Computed values

Within r2SCAN, In₃Ta₃O₁₂B₂ [P6̄2m] (remark: signs depend on the cell's orientation) is found to have a second-order nonlinear coefficient d11 of 1.03 pm/V. Within r2SCAN, Cu₂SiS₃ [Cmc2₁] (remark: signs depend on the cell's orientation) is found to have a second-order nonlinear coefficient d31 of -8.63 pm/V, a second-order nonlinear coefficient d33 of -1.11 pm/V and a second-order nonlinear coefficient d32 of -0.63 pm/V. ScCu₂LaO₂Se₂ [P4mm] was studied in r2SCAN (remark: signs depend on the cell's orientation), where its second-order nonlinear coefficient d31 equals -27.9 pm/V and its second-order nonlinear coefficient d33 equals -4.48 pm/V. Within r2SCAN, AlZn₂CuS₄ [I4̄2m] (remark: signs depend on the cell's orientation) is found to have a second-order nonlinear coefficient d14 of -2.48 pm/V. Within r2SCAN, CH₃NH₃AsO₂·H₂O [P2₁] (remark: signs depend on the cell's orientation) is found to have a second-order nonlinear coefficient d22 of 0.45 pm/V, a second-order nonlinear coefficient d23 of 0.21 pm/V, a second-order nonlinear coefficient d14 of 0.19 pm/V and a second-order nonlinear coefficient d16 of -0.07 pm/V. AgScTe2 [R3m] was studied in r2SCAN (remark: signs depend on the cell's orientation), where its second-order nonlinear coefficient d33 equals -37.9 pm/V, its second-order nonlinear coefficient d31 equals -16.6 pm/V and its second-order nonlinear coefficient d22 equals 13.8 pm/V. Bi₃TeO₉B [P6₃] was studied in r2SCAN (remark: signs depend on the cell's orientation), where its second-order nonlinear coefficient d33 equals -6.91 pm/V and its second-order nonlinear coefficient d31 equals -1.57 pm/V. Bi₂PdFeZr₂ [I4̄2d] was studied in r2SCAN (remark: signs depend on the cell's orientation), where its second-order nonlinear coefficient d14 equals 115 pm/V. Within r2SCAN, ZrSnO4 [I-4m2] (remark: signs depend on the cell's orientation) is found to have a second-order nonlinear coefficient d31 of -1.45 pm/V. RbVO₆S [P2₁2₁2₁] was studied in r2SCAN (remark: signs depend on the cell's orientation), where its second-order nonlinear coefficient d14 equals -0.60 pm/V. Within r2SCAN, As₂TeSe₂ [R3m] (remark: signs depend on the cell's orientation) is found to have a second-order nonlinear coefficient d22 of 395 pm/V, a second-order nonlinear coefficient d33 of 282 pm/V and a second-order nonlinear coefficient d31 of 214 pm/V. La4O4Se3 [Amm2] was studied in r2SCAN (remark: signs depend on the cell's orientation), where its second-order nonlinear coefficient d31 equals -47.4 pm/V, its second-order nonlinear coefficient d33 equals -2.32 pm/V and its second-order nonlinear coefficient d32 equals 0.47 pm/V.